DFT (PBEsol) gives A15 Nb3Sn [Pm-3n] a volume of the conventional unit cell of 145.1 Å³, a number of formula units Z of 2 and a volume per atom of 18.14 Å³.
MACE-MPA-0 (machine-learned potential) gives Co2NiCu [I4/mmm] a volume of the conventional unit cell of 89.45 Å³ and a number of formula units Z of 2.
SevenNet-0+D3(BJ) (machine-learned potential) gives Sn₃S₂Se₄ [#12] a cell volume of 433.3 Å³, a number of atoms in the cell of 18 and a volume per atom of 24.07 Å³.
DFT (PBEsol) predicts that Cd₂GeSiAs₃P [#1] has a conventional cell volume (8 atoms) of 188.4 Å³.
rSCAN gives cubic CaF₂ a unit cell volume (12 atoms) of 160.6 Å³.
r2SCAN meta-GGA gives Cu₃Al₅ [#187] a unit cell volume of 111.7 Å³ and a number of formula units Z of 1.
r2SCAN+rVV10 gives Al₂MoO₆ [#14] a cell volume of 716.4 Å³ and a number of atoms in the cell of 72.
r2SCAN meta-GGA predicts that ordered AlP₀.₅As₀.₅ [#160] has a cell volume (hexagonal axes, 12 atoms) of 260.8 Å³.
r2SCAN+SOC predicts that Au₅Zn₄Al [#123] has a cell volume V (10 atoms) of 155.9 Å³.
r2SCAN meta-GGA gives Sr₄Ag₆AlGa [#42] a conventional cell volume of 1268 Å³ and a number of formula units Z of 4.
MACE-MPA-0 (machine-learned potential) gives In3GaAl2N6 [Cm] a unit-cell volume (Z = 2) of 318.8 Å³ and a volume per atom of 13.29 Å³.
DFT-LDA predicts that CuBiN₂ [#122] has a volume of the unit cell (Z = 4) of 224.4 Å³ and a volume per atom of 14.03 Å³.
HSEsol predicts that chalcopyrite MgSiAs2 [I-42d] has a volume of the unit cell (Z = 4) of 367.4 Å³.
r2SCAN meta-GGA predicts that Ba₂Cu₃O₄Cl₂ [#139] has a conventional cell volume (22 atoms) of 427.2 Å³.
DFT (PBEsol) gives TaCo2B2 [I4/mmm] a unit cell volume (Z = 2) of 94.02 Å³.
r2SCAN+U predicts that WTc₂O₆ [#136] has a cell volume V (18 atoms) of 202.9 Å³.
DFT (PBEsol) gives NiCu₂Al [#216] a volume of the conventional unit cell (Z = 4) of 185.7 Å³ and a volume per atom of 11.60 Å³.
r2SCAN meta-GGA gives MnRhP [#62] a conventional cell volume of 160.4 Å³ and a number of formula units Z of 4.
HSE06+D3 gives Sn3S4 [C2/m] a unit cell volume of 323.1 Å³ and a number of formula units Z of 2.
MACE-MPA-0 (machine-learned potential) predicts that KBa₂O₆Br [#148] (remark: doubtful) has a unit-cell volume (hexagonal axes, Z = 3) of 463.6 Å³.
rigid-ion Morse (force field) gives BaSrZrTiO6 [Pmmm] a cell volume V of 134.9 Å³, a number of formula units Z of 1 and a volume per atom of 13.49 Å³.
PET-OMat-S (machine-learned potential) predicts that Ag₃AsS₄ [#31] has a volume of the conventional unit cell (Z = 2) of 371.7 Å³.
DFT (PBEsol) gives Sc3CoIn2 [P4/mmm] a cell volume V of 115.8 Å³, a number of formula units Z of 1 and a volume per atom of 19.29 Å³.
r2SCAN meta-GGA gives Ir₂(SO₄)₃ [#148] a volume of the unit cell (hexagonal axes, Z = 6) of 1283 Å³.